With PBEsol+DMFT, we obtain for Ti5C2N3 (Immm) (-3% biaxial strain in the (001) plane) an electronic heat capacity coefficient γ of 8.97 mJ/(mol K²).
Calculations on Sr2NiCuP2 (No. 187) with PBEsol+DMFT yield an electronic heat capacity coefficient γ of 5.388 mJ/(mol K²).
Calculations on HfZrTiNi4As3P (No. 6) with PBEsol+DMFT yield an electronic heat capacity coefficient γ of 4.41 mJ/(mol K²).
Calculations on HfZrNb2Sn2 (Fmm2) with PBEsol+DMFT yield an electronic heat capacity coefficient γ of 9.072 mJ/(mol K²).
Calculations on fluorite-type CoSi2 (No. 225) with PBEsol+DMFT yield an electronic heat capacity coefficient γ of 2.589 mJ/(mol K²). As measured, it has a Sommerfeld coefficient of 3.69 mJ/(mol K²) (low-temperature specific heat).
Calculations on the (10-11) surface of AlB2-type VB2 (P6/mmm) (15.6 Å film) with PBEsol+DMFT yield an electronic heat capacity coefficient γ of 2.871 mJ/(mol K²).
With PBEsol+DMFT, we obtain for CrN (P63mc) an electronic heat capacity coefficient γ of 3.904 mJ/(mol K²).
With PBEsol+DMFT, we obtain for ZrRuZnIn (No. 216) (constrained to the ZrCoZnIn lattice) an electronic heat capacity coefficient γ of 8.640 mJ/(mol K²).
Calculations on a sheet of Ni3GaTe2 (P63/mmc) (1 layer) with PBEsol+DMFT yield an electronic heat capacity coefficient γ of 9.966 mJ/(mol K²).
Calculations on Ir3Ni (No. 69) with PBEsol+DMFT yield an electronic heat capacity coefficient γ of 14.580 mJ/(mol K²).
With PBEsol+DMFT, we obtain for the (001) surface of Ti5C4O (Immm) (15.2 Å film) an electronic heat capacity coefficient γ of 7.89 mJ/(mol K²).
Calculations on Ti2V2CN3 (No. 65) (under uniaxial strain of +3.6% in the [001] direction) with PBEsol+DMFT yield an electronic heat capacity coefficient γ of 12.824 mJ/(mol K²).